Computed values

1. PSb3Sn2Zn2 (C2, no. 5): r²SCAN+rVV10 shear modulus 30.2 GPa, Young's modulus 76.6 GPa, Poisson ratio 0.27, density 5.54 g/cm³, hydrostatic bulk modulus 55.3 GPa, universal anisotropy index 0.54
2. Tl2PtCl6 (Fm-3m): r²SCAN+rVV10 shear modulus 12.0 GPa, Young's modulus 31.0 GPa, Poisson ratio 0.29, density 5.95 g/cm³, hydrostatic bulk modulus 24.8 GPa, universal anisotropy index 0.41 [measured: density = 5.76 g/cm³ (290 K)]
3. Sr2Zn3 (Immm, no. 71): r²SCAN shear modulus 16.1 GPa, Young's modulus 41.4 GPa, Poisson ratio 0.29, density 4.69 g/cm³, hydrostatic bulk modulus 30.6 GPa, universal anisotropy index 3.0
4. La2RhIrB2N2 (P-4m2): r²SCAN shear modulus 77.4 GPa, Young's modulus 204 GPa, Poisson ratio 0.32, density 9.14 g/cm³, hydrostatic bulk modulus 183 GPa, universal anisotropy index 0.33
5. B2C6Ca (Fmm2, no. 42): r²SCAN shear modulus 88.8 GPa, Young's modulus 220 GPa, Poisson ratio 0.24, density 2.17 g/cm³, hydrostatic bulk modulus 97.2 GPa, universal anisotropy index 19
6. MnMo17S36 (Amm2, no. 38): r²SCAN+rVV10 shear modulus 38 GPa, Young's modulus 93 GPa
7. C22H10Br2F4 (P-1, no. 2): r²SCAN+rVV10 shear modulus 5.3 GPa, Young's modulus 13.8 GPa, Poisson ratio 0.30, density 2.01 g/cm³, hydrostatic bulk modulus 11.2 GPa, universal anisotropy index 5.0
8. Ni5Si (Cmmm, no. 65): r²SCAN shear modulus 98 GPa, Young's modulus 258 GPa
9. Ba6InMg23 (Fm-3m, no. 225): r²SCAN shear modulus 14.7 GPa, Young's modulus 37.1 GPa, Poisson ratio 0.27, density 2.74 g/cm³, hydrostatic bulk modulus 26.5 GPa, universal anisotropy index 0.00
10. S6ScTa2 (C2/m, no. 12): r²SCAN+rVV10 shear modulus 28.6 GPa, Young's modulus 69.6 GPa, Poisson ratio 0.22, density 5.35 g/cm³, hydrostatic bulk modulus 32.3 GPa, universal anisotropy index 4.7
11. Pr(OH)3 (P63/m): r²SCAN shear modulus 24.8 GPa, Young's modulus 66.4 GPa, Poisson ratio 0.34, density 4.63 g/cm³, hydrostatic bulk modulus 67.4 GPa, universal anisotropy index 0.83 [measured: density = 4.69 g/cm³]
12. CuGe3Pd4Sr2 (P-4m2, no. 115): r²SCAN shear modulus 25.6 GPa, Young's modulus 70.4 GPa, Poisson ratio 0.38, density 7.54 g/cm³, hydrostatic bulk modulus 95.0 GPa, universal anisotropy index 1.0
13. Mn6SmSn6 (P6/mmm, no. 191): r²SCAN shear modulus 47 GPa, Young's modulus 112 GPa
14. Sr11InSb9 (Iba2): r²SCAN+rVV10 shear modulus 23.8 GPa, Young's modulus 58.4 GPa, Poisson ratio 0.22, density 5.04 g/cm³, hydrostatic bulk modulus 35.1 GPa, universal anisotropy index 0.10 [measured: density = 5.086 g/cm³ (orthorhombic, 120 K, X-ray density)]
15. TaTe2 (R-3m, no. 166): r²SCAN+rVV10 shear modulus 22.2 GPa, Young's modulus 54.9 GPa, Poisson ratio 0.23, density 8.75 g/cm³, hydrostatic bulk modulus 31.9 GPa, universal anisotropy index 2.2 [measured: density = 9.4 g/cm³ (rhombohedral)]
16. C16H20B2N2 (P21/c, no. 14): r²SCAN+D4 shear modulus 6 GPa, Young's modulus 15 GPa